Computed values

tetragonal TbTi2Ga4 (space group No. 139), gap: HSE06, wavelength: 365, period: 100, width: 30, height: 150; PBEsol, with independent particles; film refractive index at 365 nm: 2.87; thin-film extinction coefficient (k) at λ = 365 nm: 2.36